## CoNi5Pt6 (#65)
r2SCAN+SOC results
μ₀M_spin: 0.67 T

## amorphous HfSiO4, F on O's site, mean over sites, Fermi level at the valence band's top, against F2 molecules and O2 molecules
r2SCAN results
remark: the same calculation in HSE06 failed its lab check; a learned potential made the glass
formation energy of the defect with charge +1: -2.73 eV
formation energy of the defect with charge 0: 1.46 eV
formation energy of the defect with charge -1: 5.20 eV

## Ta2Nb2C3 (#12)
PBEsol results
intrinsic resistivity at 300 K: 19.7 μΩ·cm

## Ir3CuAl4 (#139), I4/mmm ordering, 42% unlike pairs
SevenNet-0 (machine-learned potential) results
atomic volume: 13.7 Å³/atom

## MnIr3 (#194)
r2SCAN results
total magnetic moment per atom: 0.00 μ_B/atom

## La5PS4 (#139)
r2SCAN+rVV10 results
absorption cross section per particle volume (C_abs/V) for a small sphere immersed in water, 400 to 700 nm: 24 μm²/μm³
absorption cross section per particle volume (C_abs/V) for a small sphere immersed in water, 700 to 1350 nm: 27 μm²/μm³

## Sc3O2N (#71)
r2SCAN results
orbital-resolved DOS at E_F for Sc 3d (eV⁻¹ per Sc atom): 0.53
orbital-resolved DOS at E_F for O 2p (eV⁻¹ per O atom): 0.052
orbital-resolved DOS at E_F for N 2p (eV⁻¹ per N atom): 0.050

## Hf4Ge2CN (#164)
r2SCAN results
absorptive part of the interband relative permittivity at 0.5 eV: 46
absorptive part of the interband relative permittivity at 0.75 eV: 35
absorptive part of the interband relative permittivity at 1 eV: 26
absorptive part of the interband relative permittivity at 1.25 eV: 22
absorptive part of the interband relative permittivity at 1.5 eV: 19
absorptive part of the interband relative permittivity at 2 eV: 17

## 1:2 ordered perovskite Ba3CoTa2O9, substitutional tin on the tantalum site, 1/4 substitution
r2SCAN results
largest atomic spin magnetic moment: 2.926 μB

## SrMgPt2Ga2 (#164)
r2SCAN results
remark: metallic, and in good metals electrons carry most of the heat
K/G: 2.36
longitudinal wave velocity: 3.85 km/s
transverse speed of sound: 2.01 km/s
mean sound speed: 2.24 km/s
Debye temperature T_D: 245 K
κ_L,min: 0.59 W/m·K

## K2Pt(NO2)4Cl2 (#14)
r2SCAN results
single-crystal elastic constant C11: 45.2 GPa
single-crystal elastic constant C12: 3.7 GPa
single-crystal elastic constant C13: 12.8 GPa
single-crystal elastic constant C22: 21.2 GPa
single-crystal elastic constant C23: 8.6 GPa
single-crystal elastic constant C33: 36.9 GPa

## CuMgP4O12 (#15), T/K = 300
r2SCAN results
lattice thermal conductivity along the a axis: 2.1 W/m·K

## Sb4S3 (#166)
r2SCAN+D4 results
theoretical density: 5.19 g/cm3
energy relative to competing phases: 78 meV per atom
electronic density of states at the Fermi level N(E_F): 0.03 per eV per atom

## ScHfRh (P4/nmm)
r2SCAN results
absorptive part of the interband relative permittivity at 0.5 eV: 64
absorptive part of the interband relative permittivity at 0.75 eV: 39
absorptive part of the interband relative permittivity at 1 eV: 30
absorptive part of the interband relative permittivity at 1.25 eV: 24
absorptive part of the interband relative permittivity at 1.5 eV: 21
absorptive part of the interband relative permittivity at 2 eV: 19

## SrLaGe3 (#63)
r2SCAN results
ρλ along the worst axis: 45.4 ×10⁻¹⁶ Ω m²

## AlTa2O6 (#136)
r2SCANh results
heat of formation: -3.09 eV/atom

## SrY4Al5 (#123)
r2SCAN results
bulk modulus K: 56 GPa

## LiCoScF6 (P-31c)
r2SCAN+U results
heat of formation: -3.33 eV/atom

## FePt9Al2 (P4/mmm)
r2SCAN results
ħω_p: 3.89 eV
root-mean-square Fermi velocity: 3.59 ×10⁵ m/s
product of resistivity and mean free path: 12.6 ×10⁻¹⁶ Ω m²
smallest principal plasma frequency: 3.63 eV
plasma frequency along the direction where it is highest: 4.01 eV
product of resistivity and electron mean free path along the most favourable axis: 11.8 ×10⁻¹⁶ Ω m²

## Cu2CdSiSeSTe2 (#1)
PBEsol results
heat of formation: -0.28 eV/atom

## C12H12O3SeW (#2)
r2SCAN+rVV10 results
energy above the convex hull: 274 meV per atom
cohesive energy (E_coh): 5.02 eV/atom
theoretical density: 2.51 g/cm3
formation energy per atom including spin-orbit coupling: -0.181 eV/atom

## TiNiIrPt (Pmmm)
r2SCAN results
single-crystal elastic constant C44: 190 GPa
single-crystal elastic constant C55: 162 GPa
single-crystal elastic constant C66: 167 GPa

## Pt(100) (Fm-3m) on an AgYTe2(001) (P-42_1m) substrate
r2SCAN+rVV10 results
remark: this method failed a lab check: work of separation
work of separation per unit area: 2.36 J m-2

## K4FeO4 (#2)
r2SCAN+U results
E(VB) − E(VB−1) in the spin channel of the valence-band maximum: 0.00 eV